Simulation summary

indium disilicate (space group P2₁/c); MACE-MPA-0 (machine-learned potential); unit-cell volume (Z = 2) 271.3 Å³; volume per atom 12.33 Å³
antifluorite magnesium germanide (space group Fm3̄m); vdW-DF-cx; unit cell volume (Z = 4) 259.7 Å³
gadolinium iron bromide Gd₂Fe₂Br (space group P6₃/mmc); r2SCAN+rVV10; volume of the conventional unit cell (Z = 2) 218.5 Å³
Ag2Au6Si (space group P-62m); r2SCAN; unit cell volume 156.4 Å³; number of atoms in the cell 9
Pb5SSe2Te2 (space group I4mm); CAM-B3LYP+SOC; unit cell volume (20 atoms) 663.3 Å³
titanium germanide TiGe (space group P6₃/mmc); r2SCAN; unit-cell volume 85.56 Å³; number of formula units Z 2
barium palladium germanide BaPdGe₃ (space group Fmm2); vdW-DF2; cell volume (20 atoms) 502.7 Å³; volume per atom 25.14 Å³
indium gallium telluride InGaTe₂ (space group R3m); r2SCAN; conventional cell volume (hexagonal axes, 12 atoms) 414.4 Å³
AlBN₂ (space group Cm); SevenNet-0 (machine-learned potential); unit-cell volume 73.83 Å³; number of atoms in the cell 8
LuTiO₃Cl (space group C2/m); r2SCAN; unit cell volume 347.5 Å³; number of formula units Z 4
Zr-Rh compound Zr₂Rh (space group I4/mmm); BEEF-vdW; cell volume V (Z = 2) 117.5 Å³
cesium silver arsenide Cs₃Ag₃As₂ (space group R3̄m); LDA; unit cell volume (hexagonal axes) 728.0 Å³; number of formula units Z 3
ZrTiSe4 (space group P2/m); rVV10; unit cell volume 145.3 Å³; number of formula units Z 1
Hf₃GeO (space group Cmcm); PBEsol; volume of the conventional unit cell 317.4 Å³; number of atoms in the cell 20
cobalt iron chloride CoFeCl₄ (space group Imma); r2SCAN+U; unit cell volume (Z = 4) 528.7 Å³; volume per atom 22.03 Å³
MnP-type platinum silicide; CHGNet 0.3.0 (machine-learned potential); unit cell volume 124.4 Å³; number of atoms in the cell 8
MgCo2S4 (space group Fd-3m); r2SCAN; unit cell volume 929.0 Å³; number of atoms in the cell 56
InPSe2S2 (space group P-1); r2SCAN+rVV10; unit cell volume 296.2 Å³; number of atoms in the cell 12
ferroferric oxide (space group P4₁); r2SCAN+U; volume of the conventional unit cell (28 atoms) 300.7 Å³
FePdNi2B2 (space group Fmm2); r2SCAN (remark: not the ground state); unit cell volume 231.1 Å³; number of atoms in the cell 24; volume per atom 9.628 Å³
cesium potassium lutetium oxide CsK₂Lu₃O₆ (space group P3̄m1); HSE06; unit-cell volume 193.8 Å³; number of formula units Z 1
rubidium iron fluoride RbFeF₆ (space group R3̄); MS1; unit cell volume (hexagonal axes) 380.7 Å³; number of formula units Z 3
La-Au-Zn-Ga compound LaAuZnGa₂ (space group I4̄m2); HSEsol; cell volume 197.0 Å³; number of atoms in the cell 10
V4Rh (space group C2/m); MACE-MPA-0 (machine-learned potential); volume of the unit cell 136.4 Å³; number of formula units Z 2
silver nickel cobalt oxide AgNiCoO₄ (space group P2₁/m); r2SCAN; unit cell volume (14 atoms) 154.0 Å³
cesium manganese telluride Cs₂MnTe₂ (space group Ibam); r2SCAN+rVV10; unit cell volume (20 atoms) 855.4 Å³
cesium copper oxide Cs₄CuO₃ (space group C2/m); r2SCAN; unit cell volume (32 atoms) 889.9 Å³
DyCo2Ga (space group Pmma); r2SCAN; unit-cell volume (Z = 2) 130.2 Å³
MgZn₃Cd₂S₂Se₄ (space group Cm); HSE06; unit cell volume (Z = 2) 583.3 Å³
zinc tin oxide ZnSnO₂ (space group Pm); PBE; unit cell volume 62.80 Å³; number of formula units Z 1; volume per atom 15.70 Å³
Al₃As₂Sb (space group P31m); PBEsol; volume of the unit cell 299.0 Å³; number of atoms in the cell 12
Ca3HgZn2Te6 (space group P3m1); HSE06; unit cell volume 448.0 Å³; number of atoms in the cell 12; volume per atom 37.33 Å³